Calculated properties

Sr2Ir2O7 [Fd-3m]
functional: r2SCAN
field gradient Vzz (Sr): -19.6 ×10²¹ V/m²
field gradient's asymmetry (Sr): 0.00
quadrupole coupling size (Sr): 145 MHz
highest NQR line (Sr): 24.1 MHz

TiIr₃Al₂ [P4/mmm, #123]
functional: r2SCAN
formation energy: -1.0 eV/atom

Pd4Pt2Sn [C2/m]
functional: r2SCAN
electrons per atom (filled shells, Pd 4d): 9.3
band centre from the Fermi level (filled shells, Pd 4d): -2.80 eV
electrons per atom (filled shells, Pt 5d): 9.0
band centre from the Fermi level (filled shells, Pt 5d): -3.01 eV
electrons per atom (filled shells, Sn 5s): 1.3
band centre from the Fermi level (filled shells, Sn 5s): -8.40 eV

La₁₂CoAuIn₄ [P6̄2m, #189]
functional: HSE06
formation energy: -0.4 eV/atom

InV(PO₄)₂ [C2/m, #12], temperature: 600 K
functional: r2SCAN+U
frequency below which heat is carried (50%): 75 cm-1
frequency below which heat is carried (90%): 247 cm-1

CrFe₂PtN [P4/mmm, #123]
functional: r2SCAN
width of hyperbolic range: 0.00 eV
mean interband ε2 from 800 to 2500 nm: 41

Ni2Pt [Cmcm]
functional: r2SCAN
unscreened plasma energy of free electrons: 5.60 eV
least unscreened plasma energy over polarisations: 5.48 eV
plasmonic quality −ε1/ε2 at 633 nm: 0.60
sunlight absorbed by an opaque piece: 28 %
daylight through a 10 nm film: 18 %
width of hyperbolic range: 0.00 eV

Au₃TaSe₂Te₂ [Cmm2, #35]
functional: PBEsol
hole mass (harmonic mean over directions): 0.297 m_e
shear modulus (Hill average): 17.85 GPa
Young's modulus (Hill average): 45.48 GPa
Poisson's ratio (Hill average): 0.274
longitudinal speed of sound in a polycrystal: 2.570 km/s

AgInS₂ [R3̄m, #166], Co_In center, growth conditions giving the lowest defect formation energy
functional: r2SCAN with HSE06 band edges
formation energy with Fermi level in mid gap: 0.97 eV

MgHg2 [I4/mmm], (110) surface
functional: r2SCAN
surface energy: 0.3 J/m2

AgAuGa2Te4 [Pc], temperature: 300
functional: Boltzmann equation in r2SCAN+rVV10
mean width of the phonons, as a share of their frequency, at 300 K by the Boltzmann equation in r2SCAN: 8.69 %

Pr₂H₂I₃Br [P3m1, #156]
functional: HSE06
remark: 4f levels left out
calculated least direct gap: 4.03 eV
calculated band gap with spin-orbit coupling: 3.67 eV
calculated least direct gap with spin-orbit coupling: 3.87 eV

Ge₃O₄ [P4₂/mbc, #135], temperature: 300 K
functional: r2SCAN
median free path (heat carriers): 82 nm
median speed (heat carriers): 2.9 km/s
median lifetime (heat carriers): 27 ps

Y2Ag2Sn3 [Cmcm]
functional: r2SCAN
field gradient Vzz (Ag): 2.65 ×10²¹ V/m²
field gradient's asymmetry (Ag): 0.65

KZr2(PO4)3 [R-3c], at 300 K
functional: r2SCAN
frequency below which heat is carried (50%): 100 cm-1

Bi₃PS₂ [Immm, #71]
functional: MS1
volume: 25 Å³/atom

V₅As₃ [I4/mcm, #140]
functional: r2SCAN
remark: With all its spins parallel, the crystal lies 16 meV per spin above this order in r2SCAN, which is far less than in the model. So its spins don't follow the model, and none of these values can be relied on
Neel temperature: 243 K
mean field temperature: 589 K
Curie Weiss temperature: -687 K
magnon bandwidth: 287 meV
fastest magnon speed: 53 km/s

Rb₂TlAs [P2₁/m, #11]
functional: r2SCAN+rVV10 shifted to the HSE06 gap
refractive index at long wavelengths: 2.91
electronic permittivity: 8.48
refractive index at 589 nm: 2.79
birefringence at long wavelengths: 0.970
birefringence at 589 nm: 0.133
onset of direct absorption at 1 per μm: 0.95 eV

LaGd2Mg3Pd2Au [Amm2]
functional: r2SCAN
field gradient's asymmetry (La): 0.87
field gradient Vzz (Gd): -4.34 ×10²¹ V/m²
field gradient's asymmetry (Gd): 0.41

Ti3O5 [C2/m]
functional: r2SCAN+rVV10
remark: the magnetic order is undecided
largest atomic moment: 0.21 μB
magnetisation: 0.00 T
size of the spin polarisation at Fermi level: 0.00 %
lead of parallel spins over the best other order: -4 meV per magnetic atom

BaPt2Sb2 [C2/m]
functional: r2SCAN+rVV10
colour CIELAB (L*): 71
colour CIELAB (a*): 2
colour CIELAB (b*): 8
colour CIELAB (C*): 8

Mg3Zr13 [Amm2]
functional: r2SCAN
mean Bader charge (Mg): 1.29 e
mean Bader charge (Zr): -0.30 e

La₂As₄O₉ [P1̄, #2]
functional: r2SCAN
formation energy: -2.2 eV/atom

CdLu gate electrode on a-Al₂O₃
functional: r2SCAN
remark: a learned potential made the glass
work function of the parted electrode: 3.11 eV
unrelaxed work of separation: 2.87 J/m²